Simulation summary

compound & space group & method & frequency of the lowest Γ-point optical mode (negative values denote imaginary frequencies) [1/cm] & phonon-limited basal-plane resistivity at 300 K [micro-ohm cm] & phonon-limited resistivity along the c axis at 300 K [micro-ohm cm] & electron-phonon coupling constant λ & electron mean free path (EMFP) at 300 K [nm] \\
\hline
tetragonal TiTaNbC3 & I4mm & DFT-PBEsol & 165.3 & 16.53 & 15.24 & 0.570 & 5.653 \\